Calculated properties

Q: What does r²SCAN give for Mg$_3$Be$_2$Se$_4$Te (#160)?
A: The volume of the unit cell (hexagonal axes) is 711.6 Å³ and the number of atoms in the cell is 30.

Q: What does HSE06 give for CaPt$_2$Zn$_3$ (#191)?
A: The cell volume V is 106.4 Å³ and the number of formula units Z is 1.

Task: estimate the PET-OMAD-S (machine-learned potential) result for YCdPb (F-43m).
Answer: unit cell volume 334.7 Å³ and number of formula units Z 4

Q: What does r²SCAN give for AgInS$_2$ (#166)?
A: The unit cell volume (hexagonal axes) is 239.4 Å³, the number of atoms in the cell is 12 and the volume per atom is 19.95 Å³.

Task: estimate the r²SCAN result for Al2WSi2O3N4 (P3m1).
Answer: conventional cell volume 124.2 Å³ and number of atoms in the cell 12

Q: What does SevenNet-0+D3(BJ) (machine-learned potential) give for MgHg$_4$Se$_2$S$_2$Te (#5)?
A: The unit cell volume (40 atoms) is 1130 Å³ and the volume per atom is 28.25 Å³.

Task: estimate the r²SCAN result for Cr2CN (P-6m2).
Answer: unit cell volume (Z = 1) 32.12 Å³

Q: What does TM give for Zr2AgAl (I4/mmm)?
A: The conventional cell volume is 154.2 Å³ and the number of formula units Z is 2.

Task: estimate the r²SCAN result for Pt3RuNi4 (Pmm2) (remark: doubtful).
Answer: volume of the conventional unit cell 103.4 Å³ and number of formula units Z 1

Q: What does r2SCAN+rVV10 give for LaRuBN (P4/nmm)?
A: The cell volume is 111.1 Å³, the number of formula units Z is 2 and the volume per atom is 13.89 Å³.

Task: estimate the PET-MAD-S 1.6 (machine-learned potential) result for HfTa3C4 (P-43m).
Answer: volume of the unit cell 115.2 Å³ and number of atoms in the cell 8

Q: What does r2SCAN+rVV10 give for CsCu$_2$I$_3$ (#82)?
A: The cell volume (Z = 4) is 871.9 Å³.

Q: What does r2SCAN+rVV10 give for Na$_2$AuSbTe$_4$ (#121)?
A: The cell volume (Z = 2) is 463.8 Å³ and the volume per atom is 28.99 Å³.

Q: What does PET-OMAD-S (machine-learned potential) give for Ba$_2$TiSnO$_6$ (#225)?
A: The unit cell volume is 531.5 Å³ and the number of formula units Z is 4.

Q: What does PET-OMAD-S (machine-learned potential) give for La$_2$CuAuIn$_6$ (#38)?
A: The volume of the conventional unit cell (Z = 2) is 482.6 Å³.

Task: estimate the HSE06 result for La$_3$Y$_3$Zn$_3$AlIn$_2$ (#44).
Answer: conventional cell volume (24 atoms) 638.2 Å³